First-principles data

[HSE06] Nd7S6Cl9 [P2/c] (remark: 4f levels left out): calculated electronic band gap = 3.0 eV
[r²SCAN] Co3GaC [Pm-3m], neutral C vacancy, C-rich growth conditions: energy of formation = 0.1 eV
[r2SCAN+rVV10] (0 1 0) tin monosulfide surface [P2_12_12_1], terminated by a half-occupied layer of Sn, with Sn beneath: surface energy per unit area = 0.4 J m⁻²
[HSE06] epsilon-Cu3Sn [Pmmn], +1.6% biaxial strain in the (001) plane: lowest zone-center optical phonon frequency (negative if imaginary) = 85.97 1/cm
[r²SCAN] silver nitrate [R3c], paired N-on-O and O-on-N antisites, charge: 0 (remark: ends as another defect, in which an exchanged atom lies far from the site that it was given): energy required to interchange two atoms on nearby lattice sites = 4.87 eV
[r²SCAN] C49-TiSi2 on Si(111), with segregated Ca: interfacial energy per unit area (γ_int) = 1.08 J m⁻²
[r²SCAN] Sr3Pd2Zn2P4 [P-3m1]: Re(ε) at 633 nm = 6.2, dielectric loss factor ε″ at 633 nm wavelength = 6.8
[PBEsol] Ni7Li3Cu2 [Pmm2]: E_f = 0.0 eV/atom